{"formula": "La3Li3Sb4", "sg": "I-43d", "xc": "r2SCAN", "unit cell volume [Å³]": 1020, "number of atoms in the cell": 40}
{"formula": "InAl2Rh3", "sg": "No. 123", "xc": "r²SCAN+D3(BJ)", "cell volume (6 atoms) [Å³]": 84.61, "volume per atom [Å³]": 14.10}
{"formula": "CoZr4", "sg": "No. 72", "xc": "r2SCAN", "volume of the conventional unit cell (20 atoms) [Å³]": 412.6}
{"formula": "Sn2SbAsSTe4", "sg": "No. 12", "xc": "rev-vdW-DF2", "unit cell volume (Z = 4) [Å³]": 1064}
{"formula": "ZrGeO4", "sg": "No. 125", "xc": "r2SCAN", "cell volume V (Z = 2) [Å³]": 124.0, "volume per atom [Å³]": 10.33}
{"formula": "Ni2Ag3F7", "sg": "No. 139", "xc": "r²SCAN+U", "cell volume (Z = 2) [Å³]": 310.6}
{"formula": "PdSn4", "sg": "Ccce", "xc": "PBE", "cell volume [Å³]": 499.5, "number of atoms in the cell": 20}
{"formula": "TiZrO4", "sg": "No. 12", "xc": "rigid-ion Morse (force field)", "cell volume V (24 atoms) [Å³]": 312.2}
{"formula": "beta-Si3N4", "sg": "P63/m", "xc": "r2SCAN", "cell volume (Z = 2) [Å³]": 145.6}
{"formula": "Rb3BrI2", "sg": "No. 164", "xc": "PBE", "volume of the unit cell (Z = 1) [Å³]": 295.6}
{"formula": "Al7P4Sb3", "sg": "No. 160", "xc": "r2SCAN", "volume of the unit cell (hexagonal axes, Z = 3) [Å³]": 1013}
{"formula": "PtNi2Ge4", "sg": "R-3m", "xc": "PET-OMat-S (machine-learned potential)", "volume of the unit cell (hexagonal axes, 21 atoms) [Å³]": 329.6}
{"formula": "Bi2Y2O7", "sg": "No. 20", "xc": "r2SCAN", "unit cell volume [Å³]": 631.0, "number of formula units Z": 4}
{"formula": "Mg3Te2S", "sg": "No. 9", "xc": "r2SCAN", "volume of the conventional unit cell (24 atoms) [Å³]": 710.1, "volume per atom [Å³]": 29.59}
{"formula": "LuAlBr4Cl2", "sg": "C2", "xc": "r²SCAN+D3(BJ)-ATM+SOC", "cell volume V (Z = 2) [Å³]": 457.9}
{"formula": "InSrAs", "sg": "No. 62", "xc": "r²SCAN+rVV10", "cell volume V (Z = 4) [Å³]": 347.3, "volume per atom [Å³]": 28.94}
{"formula": "alpha-quartz GeO2", "sg": "P3121", "xc": "HSEsol", "conventional cell volume (Z = 3) [Å³]": 122.0}
{"formula": "AuSe", "sg": "No. 12", "xc": "rev-vdW-DF2", "cell volume (Z = 4) [Å³]": 187.0}
{"formula": "Zn3BeSe2Te2", "sg": "No. 25", "xc": "PET-MAD-S 1.6 (machine-learned potential)", "unit cell volume (8 atoms) [Å³]": 192.5, "volume per atom [Å³]": 24.07}
{"formula": "ZrNbW4", "sg": "F-43m", "xc": "PBEsol", "volume of the unit cell (24 atoms) [Å³]": 423.0}
{"formula": "PdCo3RuSi10", "sg": "No. 44", "xc": "PBEsol", "unit-cell volume (30 atoms) [Å³]": 406.2}
{"formula": "Ca4LiB3N6", "sg": "No. 229", "xc": "r2SCAN", "volume of the conventional unit cell [Å³]": 354.8, "number of formula units Z": 2}
{"formula": "ScBi2TlO6", "sg": "No. 146", "xc": "r2SCAN", "unit cell volume (hexagonal axes, 30 atoms) [Å³]": 440.4, "volume per atom [Å³]": 14.68}
{"formula": "TiSeN2S", "sg": "No. 119", "xc": "PBEsol", "cell volume V (Z = 2) [Å³]": 140.6}